First-principles data

When Pt2CuIn (space group Cmmm, orthorhombic) is calculated with r2SCAN, the conventional cell volume (Z = 2) is 124.2 Å³.
When Pd3Fe (space group P63/mmc) is calculated with PBEsol, the conventional cell volume (Z = 2) is 112.4 Å³ and the volume per atom is 14.05 Å³.
We ran SG4 on Be3Hg5S7Se (space group P3m1, trigonal) and found that its conventional cell volume is 338.4 Å³ and its number of formula units Z is 1.
We ran r2SCAN on EuPdAs (space group P6_3/mmc, hexagonal) and found that its conventional cell volume is 132.9 Å³ and its number of atoms in the cell is 6.